Simulation summary

compound; space group; theory; result
hafnium dioxide (HfO2); Pbcn; MS-PBEl; "cell volume 147.1 Å³; number of atoms in the cell 12"
antiperovskite InSc3N; -; PBEsol; cell volume V (Z = 1) 86.09 Å³